First-principles data

WO3 in Pbcn, +2.4% uniaxial strain along [001] by DFT (r2SCAN) (remark: doubtful) => orientationally averaged effective hole mass (harmonic average) 1.914 m0